We ran r2SCAN+rVV10 on NaTlRuBr6 [C2] and found that its mean atomic volume is 32 Å³ per atom.